Calculated properties

Task: estimate the r2SCAN result for RuCrV$_{4}$ (Cmmm).
Answer: bulk modulus K 238 GPa

Task: estimate the r2SCAN result for ZrHfP$_{2}$ (P-3m1).
Answer: bulk modulus K 147 GPa

Q: What does r2SCAN give for Al$_{3}$Cu$_{2}$CoZrSc$_{2}$ (Amm2)?
A: The bulk modulus K is 115 GPa.

Task: estimate the BEEF-vdW result for PbFeBe$_{4}$ (F-43m).
Answer: bulk modulus K 118 GPa